First-principles data

crystal	space group	system	functional	remark	result
CuScZrSe4	Imma	at 600 K	r2SCAN meta-GGA	-	lattice thermal conductivity within one 100 nm grain (a) 1.5 W/(m K); lattice thermal conductivity within one 100 nm grain (b) 1.4 W/(m K); lattice thermal conductivity within one 100 nm grain (c) 1.3 W/(m K)
potassium erbium double sulfate (KEr(SO4)2)	P2_1/c, monoclinic	for T = 300 K	r2SCAN meta-GGA	-	lattice thermal conductivity within one 100 nm grain (b) 0.72 W/(m K)
manganese(IV) carbonate (Mn(CO3)2)	P2_1/c, monoclinic	for T = 300 K	r2SCAN+U	-	lattice thermal conductivity within one 100 nm grain (a) 9.7 W/(m K); lattice thermal conductivity within one 100 nm grain (b) 2.7 W/(m K); lattice thermal conductivity within one 100 nm grain (c) 7.0 W/(m K)
Ta4Rh5Sb5	I-4, tetragonal	for T = 600 K	r2SCAN meta-GGA	-	lattice thermal conductivity within one 100 nm grain (a) 3.5 W/(m K); lattice thermal conductivity within one 100 nm grain (b) 3.5 W/(m K); lattice thermal conductivity within one 100 nm grain (c) 3.6 W/(m K)
NaTlNiF6	P-31c, trigonal	for T = 300 K	r2SCAN+U	-	lattice thermal conductivity within one 100 nm grain (a) 1.7 W/(m K); lattice thermal conductivity within one 100 nm grain (b) 1.7 W/(m K); lattice thermal conductivity within one 100 nm grain (c) 1.0 W/(m K)
scandium aluminate (ScAlO3)	P2_1/m, monoclinic	for T = 600 K	r2SCAN meta-GGA	-	lattice thermal conductivity within one 100 nm grain (a) 7.5 W/(m K); lattice thermal conductivity within one 100 nm grain (b) 12 W/(m K); lattice thermal conductivity within one 100 nm grain (c) 7.2 W/(m K)
MnHfSb2O8	Cmmm, orthorhombic	for T = 600 K	r2SCAN+U	-	lattice thermal conductivity within one 100 nm grain (a) 7.1 W/(m K); lattice thermal conductivity within one 100 nm grain (b) 4.8 W/(m K); lattice thermal conductivity within one 100 nm grain (c) 7.2 W/(m K)
MgGaN	P4/nmm	at 300 K	r2SCAN meta-GGA	metallic, and in good metals electrons carry most of the heat; the lattice part leaves out scattering by electrons, so may be too high	lattice thermal conductivity within one 100 nm grain (a) 7.8 W/(m K); lattice thermal conductivity within one 100 nm grain (b) 7.8 W/(m K); lattice thermal conductivity within one 100 nm grain (c) 5.1 W/(m K)
Ge(SeO3)2	P2_1/c, monoclinic	for T = 300 K	r2SCAN meta-GGA	-	lattice thermal conductivity within one 100 nm grain (a) 8.6 W/(m K); lattice thermal conductivity within one 100 nm grain (b) 3.9 W/(m K); lattice thermal conductivity within one 100 nm grain (c) 6.4 W/(m K)
Ba2Fe2OSe2F2	I4/mmm, tetragonal	for T = 300 K	r2SCAN meta-GGA	-	lattice thermal conductivity within one 100 nm grain (a) 3.1 W/(m K); lattice thermal conductivity within one 100 nm grain (b) 3.1 W/(m K); lattice thermal conductivity within one 100 nm grain (c) 1.4 W/(m K)